First-principles data

Formula; Symmetry; Method; Remark; Result
NiMnO2F2; P2/c; r²SCAN+U; -; "vibrational contribution to the entropy at 50 K 3.0 J/(mol K); vibrational contribution to the entropy at 100 K 18.0 J/(mol K); vibrational contribution to the entropy at 200 K 61.8 J/(mol K); vibrational contribution to the entropy at 298 K 102.6 J/(mol K); vibrational contribution to the entropy at 600 K 192.0 J/(mol K); vibrational contribution to the entropy at 1000 K 265.2 J/(mol K)"
TaV4W5; P4/mmm; r²SCAN; -; "hull distance 54 meV per atom; E_coh per atom 6.71 eV atom⁻¹; total DOS at the Fermi energy 0.81 per eV per atom; γ_band 19.0 mJ/(mol K²); density ρ 14.52 g/cc; formation energy E_f calculated with spin–orbit coupling (SOC) -0.055 eV atom⁻¹"
Sc-Mo-Co compound Sc3MoCo4; #123; PBEsol+DMFT; doubtful: the result may owe much to the strain of another method's geometry; electronic specific heat coefficient Cel/T 50.112 mJ/(mol K²)
Ba-Mg-Zn compound BaMg9Zn3; #12; r²SCAN; -; "hull distance 28 meV per atom; E_coh per atom 1.78 eV atom⁻¹; total DOS at the Fermi energy 0.35 per eV per atom; γ_band 10.8 mJ/(mol K²); density ρ 3.16 g/cc"
magnesium palladium arsenide (MgPd3As2); #12; r²SCAN; -; "hull distance 63 meV per atom; E_coh per atom 3.75 eV atom⁻¹; total DOS at the Fermi energy 0.32 per eV per atom; γ_band 4.50 mJ/(mol K²); density ρ 7.97 g/cc"
calcium manganese tantalum oxide (Ca2MnTa2O8); #15; r²SCAN+U; -; "vibrational contribution to the entropy at 50 K 22 J/(mol K); vibrational contribution to the entropy at 100 K 73 J/(mol K); vibrational contribution to the entropy at 200 K 181 J/(mol K); vibrational contribution to the entropy at 298 K 272 J/(mol K); vibrational contribution to the entropy at 600 K 468 J/(mol K); vibrational contribution to the entropy at 1000 K 625 J/(mol K)"
Ti-Cu-Zn compound Ti2Cu4Zn3; #164; r²SCAN; -; "hull distance 48 meV per atom; E_coh per atom 3.40 eV atom⁻¹; total DOS at the Fermi energy 0.39 per eV per atom; γ_band 8.28 mJ/(mol K²); density ρ 7.61 g/cc"
Ti3BeB5; R32; r²SCAN, harmonic, at constant volume; -; harmonic heat capacity CV at 298 K (r2SCAN) 135.0 J/(mol K)
iron gallium nitride (Fe19GaN5); #83; r²SCAN; -; "hull distance 58 meV per atom; E_coh per atom 4.68 eV atom⁻¹; total DOS at the Fermi energy 0.53 per eV per atom; γ_band 31.0 mJ/(mol K²); density ρ 7.29 g/cc"
CaNbF7; P21/m; r²SCAN; -; "heat capacity Cv at 50 K 35.1 J/(mol K); heat capacity Cv at 100 K 85.5 J/(mol K); heat capacity Cv at 200 K 152.1 J/(mol K); heat capacity Cv at 298 K 183.6 J/(mol K); heat capacity Cv at 600 K 212.4 J/(mol K); heat capacity Cv at 1000 K 219.6 J/(mol K)"
Ru-Co-Ni-Al compound Ru2Co2NiAl5; #38; PBEsol+DMFT; -; electronic specific heat coefficient Cel/T 9.87 mJ/(mol K²)
barium yttrium titanium oxide (Ba2YTiO6); #225; r²SCAN; -; "hull distance 74 meV per atom; E_coh per atom 6.21 eV atom⁻¹; total DOS at the Fermi energy 0.45 per eV per atom; γ_band 10.6 mJ/(mol K²); density ρ 5.71 g/cc"
Ba2MgSi2O7; C2/c; r²SCAN; -; "vibrational contribution to the entropy at 50 K 20 J/(mol K); vibrational contribution to the entropy at 100 K 70 J/(mol K); vibrational contribution to the entropy at 200 K 163 J/(mol K); vibrational contribution to the entropy at 298 K 239 J/(mol K); vibrational contribution to the entropy at 600 K 408 J/(mol K); vibrational contribution to the entropy at 1000 K 551 J/(mol K)"
CuSr2Ge2Si; #69; r²SCAN; -; "hull distance 3 meV per atom; E_coh per atom 3.91 eV atom⁻¹; total DOS at the Fermi energy 0.15 per eV per atom; γ_band 2.10 mJ/(mol K²); density ρ 4.87 g/cc"
PrBO3; P-1; first-order quasi-harmonic phonons in HSE06 (with r²SCAN's k-mesh correction); -; "HSE06-calculated bulk modulus in the Reuss approximation at T = 300 K 94.1 GPa; HSE06 mean CLTE, 300 K to 1000 K 9.8 ppm/°C; average linear thermal expansion coefficient at 300 K (HSE06) 8.8 ppm/°C; Grüneisen γ (300 K, HSE06) 1.14; Cp(300 K) from HSE06 83.5 J/(mol K); (∂P/∂T)_V at 300 K (HSE06) 2.45 MPa/K"
Ni2As; P4/nmm; r²SCAN; -; "hull distance 43 meV per atom; E_coh per atom 4.27 eV atom⁻¹; total DOS at the Fermi energy 0.90 per eV per atom; γ_band 6.36 mJ/(mol K²); density ρ 8.61 g/cc"